TiGeTe4 [#36] was studied in r2SCAN+rVV10, where its unit-cell volume equals 679.0 Å³, its number of formula units Z equals 4 and its volume per atom equals 28.29 Å³. Ag2BrCl3 [Pm] was studied in r2SCAN+D4, where its cell volume V (6 atoms) equals 149.7 Å³ and its volume per atom equals 24.96 Å³. NaBrCl2 [#166] was studied in HISS (remark: doubtful: it relaxed to a cell whose proportions differ from the given one's by over 8%), where its cell volume (hexagonal axes, Z = 3) equals 323.7 Å³ and its volume per atom equals 26.97 Å³. UNBr [R-3m] was studied in r2SCAN+rVV10, where its unit cell volume (hexagonal axes) equals 384.3 Å³ and its number of atoms in the cell equals 18. Au7Ga [Fm-3m] was studied in r²SCAN, where its volume of the conventional unit cell equals 555.5 Å³, its number of atoms in the cell equals 32 and its volume per atom equals 17.36 Å³. MoMn3AlAs4 [#8] was studied in r2SCAN+rVV10, where its volume of the unit cell (Z = 2) equals 316.1 Å³. Within r²SCAN, AcSc(PO4)2 [#164] is found to have a volume of the unit cell (12 atoms) of 166.8 Å³. Ag2Mn3(P2O7)2 [#2] was studied in r2SCAN+U, where its unit cell volume equals 547.4 Å³ and its number of atoms in the cell equals 46. MnFe5Ni2 [#139] was studied in PBEsol, where its unit cell volume (16 atoms) equals 176.3 Å³. Within MACE-MPA-0 (machine-learned potential), Si2GeP4 [Imma] is found to have a unit cell volume (28 atoms) of 505.0 Å³. Within MACE-MPA-0 (machine-learned potential), Ba2ZrNbO6 [#123] is found to have a cell volume V (Z = 1) of 148.7 Å³ and a volume per atom of 14.87 Å³. perovskite barium stannate was studied in PBEsol, at 300 K with vibrations, on the crystal relaxed again in that, where its volume of the unit cell equals 71.00 Å³ and its number of atoms in the cell equals 5.